First-principles data

NiAs-type RhTe(10-10)/cubic SrS(100) / r²SCAN+rVV10 / shortest interatomic distance across the interface 3.23 angstrom / interface dipole potential 0.719 eV
Sc3MgPd2 (P4/mmm) / r²SCAN / electric field gradient (EFG) Vzz at magnesium nuclei 0.64 ×10²¹ V/m² / Mg quadrupolar asymmetry parameter ηQ 0.00 / abs(CQ) for Mg 3.10 MHz / highest NQR transition frequency for Mg 0.930 MHz / electric field gradient (EFG) Vzz at palladium nuclei -1.88 ×10²¹ V/m² / Pd quadrupolar asymmetry parameter ηQ 0.00
YScO3 (R-3), at 600 K / r²SCAN / frequency at which the normalised accumulated lattice thermal conductivity reaches 50% 70 cm^-1 / frequency at which the normalised accumulated lattice thermal conductivity reaches 90% 219 cm^-1
HfPt6In (P4/mmm) / r²SCAN / G 84.7 GPa / Young's modulus 226 GPa / transverse contraction ratio 0.34 / volumetric mass density 18.8 g/cc / K 230 GPa / AU 0.37